{"compound": "pseudobrookite MgTi2O5", "method": "DFT-r2SCAN", "unit-cell volume [Å³]": 365.4, "number of atoms in the cell": 32}
{"compound": "cubic Laves phase DyAl2", "method": "DFT-r2SCAN", "unit cell volume (Z = 8) [Å³]": 479.8}
{"compound": "OsPdAl2", "space_group": "P4/mmm", "method": "DFT-r2SCAN", "conventional cell volume [Å³]": 55.24, "number of atoms in the cell": 4, "volume per atom [Å³]": 13.81}
{"compound": "EuBr2", "space_group": "Pnma", "method": "r2SCAN+rVV10", "unit cell volume [Å³]": 348.0, "number of atoms in the cell": 12, "volume per atom [Å³]": 29.00}
{"compound": "LiMgNi4Ge2", "space_group": "P4/mmm", "method": "DFT-r2SCAN", "cell volume V (8 atoms) [Å³]": 94.40}
{"compound": "Ti3Co4Zn", "space_group": "R-3m", "method": "DFT-r2SCAN", "unit-cell volume (hexagonal axes) [Å³]": 304.3, "number of formula units Z": 3}
{"compound": "MoRh6Sn", "space_group": "P4/mmm", "method": "PET-MAD-S 1.6 (machine-learned potential)", "volume of the unit cell [Å³]": 116.3, "number of formula units Z": 1, "volume per atom [Å³]": 14.54}
{"compound": "SrAgSbSe3", "space_group": "P2_1/m", "method": "PET-OMat-S+D3(BJ) (machine-learned potential)", "conventional cell volume (12 atoms) [Å³]": 306.6}
{"compound": "spinel Yb2CdS4", "method": "BLYP", "cell volume V (56 atoms) [Å³]": 1483, "volume per atom [Å³]": 26.48}
{"compound": "Ga2AlN2Sb", "space_group": "P3m1", "method": "MACE-MPA-0 (machine-learned potential)", "conventional cell volume [Å³]": 99.30, "number of atoms in the cell": 6}
{"compound": "PbMgSnTe3", "space_group": "Imm2", "method": "HISS", "volume of the unit cell (12 atoms) [Å³]": 372.4}
{"compound": "Zn3SSeTe", "space_group": "P3m1", "method": "PET-OMAD-S+D3(BJ) (machine-learned potential)", "unit cell volume (6 atoms) [Å³]": 134.0}
{"compound": "rock-salt MgSe", "space_group": "Fm-3m", "method": "PET-OMAD-S+D3(BJ) (machine-learned potential)", "volume of the unit cell [Å³]": 155.1, "number of formula units Z": 4, "volume per atom [Å³]": 19.38}
{"compound": "BaGeO3", "space_group": "Cmc2_1", "method": "DFT-HSE06", "unit cell volume [Å³]": 352.6, "number of formula units Z": 4}
{"compound": "HfTiCrSi2", "space_group": "Cmmm", "method": "DFT-HSE06", "unit cell volume (20 atoms) [Å³]": 298.4}
{"compound": "Pt2BiSb", "space_group": "P-6m2", "method": "DFT-r2SCAN", "unit-cell volume (4 atoms) [Å³]": 87.96}